{"formula": "Au13Si2", "sg": "P-1", "xc": "r2SCAN meta-GGA", "nearest neighbours (Au–Si) [Å]": 2.45, "nearest neighbours (Au–Au) [Å]": 2.78}
{"formula": "Cl4CuV", "sg": "P2/m", "xc": "r2SCAN+U+rVV10", "nearest neighbours (Cu–Cl) [Å]": 2.38, "nearest neighbours (V–Cl) [Å]": 2.43}